RuCoPbO6 (P-31c) | r2SCAN | cell volume V: 215.5 Å³ | number of atoms in the cell: 18
neodymium disulfide (NdS2) (Pnma, no. 62) | r2SCAN | conventional cell volume (Z = 8): 530.9 Å³
Cd2PbS2Te (I-4m2, no. 119) | r²SCAN+rVV10 | conventional cell volume (Z = 2): 376.8 Å³
lithium vanadium disulfide (LiVS2) (R3m, no. 160) | PBEsol | volume of the conventional unit cell (hexagonal axes, 12 atoms): 167.6 Å³